Computed values

| Formula | Space group | System | Method | Remark | Result | lab value |
|---|---|---|---|---|---|---|
| La-Ru-Ag compound La7Ru2Ag2 | Cmmm | - | r2SCAN | - | free-carrier plasma energy without interband screening 2.61 eV; lowest principal unscreened plasma frequency 2.47 eV; lowest plasmon frequency 10.39 eV; solar-weighted absorptance of an optically thick sample 43 %; daylight transmission at 10 nm thickness 26 %; hyperbolic bandwidth 0.00 eV | - |
| Hg7S3SeTe3 | R3m | - | r2SCAN | - | frequency of the lowest Γ-point optical mode (negative values denote imaginary frequencies) 11.74 cm-1 | - |
| CsCuRhF6 (cesium copper rhodium fluoride) | Imma | - | r2SCAN+U | - | heat of formation -2.19 eV per atom | - |
| InGaSSe | Cm | - | r2SCAN+D3(BJ) | - | directional harmonic mean hole mass ⟨1/mh*⟩⁻¹ 0.370 mₑ | - |
| Al2GeSe | I-42d | Se vacancy, in the growth that favours it most | r2SCAN with HSE06 band edges | further charges may be stable | defect formation energy with EF halfway between the VBM and CBM 2.45 eV | - |
| KY2NbO6 (potassium yttrium niobium oxide) | C2/m | - | HSE06+BSE | - | Eb^exc of the direct-exciton ground state 1.060 eV; optical gap (lowest bright exciton) 4.429 eV; BSE refractive index at 589 nm 2.051 | - |
| AgAlP2S6 | P-31c | - | HSE06+D3 | - | calculated Eg^dir 3.14 eV; ρ 3.35 g/cm^3; energy relative to competing phases -15 meV/atom | - |
| CaAuF5 (calcium gold fluoride) | P-1 | - | vdW-DF-cx | doubtful | directional harmonic mean hole mass ⟨1/mh*⟩⁻¹ 4.163 mₑ | - |
| Ca2ZnO3 (calcium zinc oxide) | Cmc21 | temperature: 600 K | r2SCAN | - | median MFP of heat-carrying phonons 15 nm; median vg (heat carriers) 3.4 km s⁻¹; median phonon lifetime (heat-carrying modes) 4.1 ps | - |
| glassy 82.6SiO2·8.7Al2O3·8.7SrO | - | - | r2SCAN | a learned potential made the glass | static dielectric constant ε0 4.767 | - |
| CoGa2Al6 | P-62m | - | r2SCAN | - | heat of formation -0.12 eV per atom | - |
| LaZnGe (lanthanum zinc germanide) | P63/mmc | - | r2SCAN | - | shortest Zn–Ge bond length 2.46 Å; shortest La–Zn bond length 3.31 Å | - |
| Zr3Pd2Zn | P4mm | - | r2SCAN | - | Zr 4d contribution to N(EF) in states per eV per Zr atom 0.79; Pd 4d contribution to N(EF) in states per eV per Pd atom 0.21; Zn 3d contribution to N(EF) in states per eV per Zn atom 0.012 | - |
| Ag3SAt | P21 | - | r2SCAN+rVV10 | - | energy above the convex hull 21 meV/atom; ρ 7.57 g/cm^3; energy of formation including the spin-orbit interaction -0.073 eV per atom | - |
| EuZn2P2 | P-3m1 | - | r2SCAN | - | G 46.9 GPa; E 116 GPa; ν 0.23; ρ 5.82 g/cm^3; bulk modulus B 71.5 GPa; AU 0.25 | - |
| MgAl2TiO6 | R3 | Al vacancy, site 3a at 0 0 0.71 | r2SCAN with HSE06 band edges | further charges may be stable | (−/0) level relative to the valence band maximum 1.28 eV; (−/0) level's depth below the conduction band minimum 3.96 eV; (3−/2−) level relative to the valence band maximum 2.09 eV; (3−/2−) level's depth below the conduction band minimum 3.15 eV | - |
| InAl4P5 (indium aluminum phosphide) | I-4 | - | PET-OMAD-S (machine-learned potential) | - | frequency of the lowest Γ-point optical mode (negative values denote imaginary frequencies) 100.7 cm-1; κl,avg (300 K) 21.59 W/m·K; in-plane (⊥ c) lattice thermal conductivity at 300 K 22.39 W/m·K; lattice contribution to the c-axis thermal conductivity at 300 K 19.99 W/m·K; isotopically pure lattice thermal conductivity κ_pure at 300 K, averaged over x, y and z 21.62 W/m·K | - |
| CdSnP2 (cadmium tin phosphide) | Amm2 | - | r2SCAN | - | calculated band gap Eg 0.00 eV | CdSnP2 (I-42d): band gap 1.16 eV (300 K, reflectance spectra) |
| PtIr2Si4 (platinum iridium silicide) | R-3m | under an applied pressure of 3 GPa | OFR2 | - | electronic DOS in a window of about ±0.2 eV centered on the Fermi energy 0.321 states/eV per atom | - |
| Cr2Ni5Rh5 | C2/m | - | r2SCAN | - | resistivity × MFP, worst axis 11.2 ×10⁻¹⁶ Ω m²; transport spin polarization Pt 0.0 % | - |
| ZrV2S5 | C2/m | - | r2SCAN+rVV10 | - | ρ 3.84 g/cm^3; energy relative to competing phases 50 meV/atom; cohesive energy 5.31 eV per atom | - |
| TiNbO4 | I-4m2 | - | SCAN | doubtful: it includes the strain energy of another functional's geometry | heat of formation -3.10 eV per atom | - |
| BiMgVO5 | P21/c | Bi vacancy | r2SCAN with HSE06 band edges | further charges may be stable | unpaired-spin count for q = +2 1; unpaired-spin count for q = +1 2; unpaired-spin count for q = 0 1; unpaired-spin count for q = -2 1; unpaired-spin count for q = -3 0.00 | - |
| Hf-Pd-Ag compound Hf3Pd12Ag | P4/mmm | - | r2SCAN | - | Bader volume averaged over Hf sites 12.3 Å3; Bader volume averaged over Pd sites 16.6 Å3; Bader volume averaged over Ag sites 15.7 Å3 | - |
| Sr-La-Pt-Ga compound Sr2LaPt4Ga3 | P-4m2 | - | r2SCAN | - | resistivity × MFP, worst axis 37.4 ×10⁻¹⁶ Ω m² | - |
| (H3O)NO3 | Pna21 | - | r2SCAN+rVV10 | without LO-TO splitting | highest Γ-point phonon frequency 2963 cm-1 | - |
| KAgCr2O7 (potassium silver chromium oxide) | Pnma | - | r2SCAN | - | Bader volume averaged over K sites 19.4 Å3; Bader volume averaged over Ag sites 17.9 Å3; Bader volume averaged over Cr sites 7.3 Å3; Bader volume averaged over O sites 16.1 Å3 | - |
| Tm6PuO12 | R-3 | - | HSE06 | 4f levels left out | calculated band gap Eg 2.73 eV | - |
| Nb-Cr-Mn-Ga compound NbCrMnGa | F-43m | - | r2SCAN | - | Nb 4d contribution to N(EF) in states per eV per Nb atom 0.012; Cr 3d contribution to N(EF) in states per eV per Cr atom 0.012; Mn 3d contribution to N(EF) in states per eV per Mn atom 0.069; Ga 4s contribution to N(EF) in states per eV per Ga atom 0.001; Ga 4p contribution to N(EF) in states per eV per Ga atom 0.002 | - |
| Hg2Mn6S7Se | P3m1 | - | HSE06 | not the ground state | maximum spin magnetic moment on a single atom 4.543 Bohr magnetons | - |
| La-In compound LaIn | Pmma | - | r2SCAN | - | calculated band gap Eg 0.00 eV | - |
| Ti2TlC MAX phase | - | - | r2SCAN + SOC | The undoped crystal's own electrons and holes change the coefficient by 10 μV/K or more up to 10²¹ per cm³ at 300 K, up to 10²¹ at 600 K and up to 10²¹ at 900 K, and the second set's often at heavier doping and lower temperature too. Those values hang on the overlap, and on giving electrons and holes the same relaxation time. r2SCAN can close a real gap. HSE06 gives these bands no gap | thermoelectric power of the undoped crystal at 300 K with density-of-states scattering 1 μV/K; thermoelectric power of the undoped crystal at 600 K with density-of-states scattering 2 μV/K; thermoelectric power of the undoped crystal at 900 K with density-of-states scattering 7 μV/K | - |